| Compound | Space group | Method | Result |
|---|---|---|---|
| MnV$_{4}$Se$_{8}$ | No. 216 | DFT-r2SCAN | heat capacity at constant volume (50 K) 84 J/(mol K); heat capacity at constant volume (100 K) 198 J/(mol K); heat capacity at constant volume (200 K) 281 J/(mol K); heat capacity at constant volume (298 K) 303 J/(mol K); heat capacity at constant volume (600 K) 318 J/(mol K); heat capacity at constant volume (1000 K) 322 J/(mol K) |
| Ni$_{2}$ZrSb | No. 194 | DFT-r2SCAN | energy above the convex hull 30 meV atom⁻¹; cohesive energy 4.97 eV atom⁻¹; DOS at the Fermi level 0.71 per eV per atom; bare Sommerfeld coefficient 6.68 mJ/(mol K²); D$_{calc}$ 8.68 g/cc; formation energy with SOC -0.584 eV atom⁻¹ |
| Cu5InP | P4/mmm | DFT-r2SCAN | energy above the convex hull 77 meV atom⁻¹; cohesive energy 3.64 eV atom⁻¹; DOS at the Fermi level 0.27 per eV per atom; bare Sommerfeld coefficient 4.48 mJ/(mol K²); D$_{calc}$ 8.04 g/cc |
| Y$_{4}$CoPd$_{3}$ | No. 123 | DFT-r2SCAN | energy above the convex hull 26 meV atom⁻¹; cohesive energy 4.88 eV atom⁻¹; DOS at the Fermi level 0.56 per eV per atom; bare Sommerfeld coefficient 10.56 mJ/(mol K²); D$_{calc}$ 7.26 g/cc |
| Am$_{5}$S$_{6}$ | No. 12 | r²SCAN+rVV10 | energy above the convex hull 28 meV atom⁻¹; cohesive energy 5.07 eV atom⁻¹; DOS at the Fermi level 0.73 per eV per atom; bare Sommerfeld coefficient 18.9 mJ/(mol K²); D$_{calc}$ 8.33 g/cc; formation energy with SOC -2.206 eV atom⁻¹ |
| ZrCoNiIn | F-43m | PBEsol+DMFT | Sommerfeld coefficient 21.204 mJ/(mol K²) |
| BiZn8Sc15O32 | R-3m | r²SCAN, harmonic, at constant volume | harmonic phonon specific heat C$_{ph}$ at 298 K using the r2SCAN functional 1092 J/(mol K) |
| Y$_{12}$Fe$_{6}$Bi | No. 204 | DFT-r2SCAN | energy above the convex hull 98 meV atom⁻¹; cohesive energy 4.24 eV atom⁻¹; DOS at the Fermi level 0.95 per eV per atom; bare Sommerfeld coefficient 42.4 mJ/(mol K²); D$_{calc}$ 5.56 g/cc; formation energy with SOC -0.040 eV atom⁻¹ |